Simulation summary

crystal, symmetry, functional, volume of the unit cell (36 atoms) [Å³]
Co2Pd6Ni, "Fmmm, orthorhombic", MACE-MPA-0 (machine-learned potential), 506.6